DFT results

crystal	space group	functional	remark	result
HfWC	P3m1	PET-OMAD-S (machine-learned potential)	-	unit cell volume 41.26 Å³; number of formula units Z 1; volume per atom 13.75 Å³
AlAs	-	GFN1-xTB (tight binding)	-	unit cell volume 173.5 Å³; number of formula units Z 4; volume per atom 21.69 Å³
Cr2TiO8	C2/m	r2SCAN+U	-	unit cell volume (Z = 2) 308.2 Å³
Ag2PdBr6	P-31m	r2SCAN+rVV10	-	unit cell volume (Z = 1) 252.1 Å³; volume per atom 28.01 Å³
Ga4Te2SeS	Pm	PET-MAD-S 1.6+D3(BJ) (machine-learned potential)	-	unit cell volume 212.8 Å³; number of formula units Z 1; volume per atom 26.60 Å³
β-Sn	-	GFN1-xTB (tight binding)	-	unit cell volume (4 atoms) 89.08 Å³; volume per atom 22.27 Å³
BaMnSb2	I4/mmm	PET-OMat-S (machine-learned potential)	-	unit cell volume 488.7 Å³; number of atoms in the cell 16
HfGeN2O	I4mm	MACE-MPA-0 (machine-learned potential)	-	unit cell volume 155.3 Å³; number of formula units Z 2; volume per atom 15.53 Å³
YZr2B5H	R-3m	r²SCAN	-	unit cell volume (hexagonal axes) 575.1 Å³; number of atoms in the cell 54; volume per atom 10.65 Å³
ordered BaTe0.25Se0.75	R-3m	r²SCAN	-	unit cell volume (hexagonal axes) 922.5 Å³; number of atoms in the cell 24
Mg2Pd3Zn	P4/mmm	SevenNet-0 (machine-learned potential)	doubtful: it relaxed to a cell whose proportions differ from the given one's by over 8%	unit cell volume (Z = 1) 93.78 Å³; volume per atom 15.63 Å³
BaSrLa2Au8	Immm	GGA-PBEsol	-	unit cell volume 595.4 Å³; number of atoms in the cell 24; volume per atom 24.81 Å³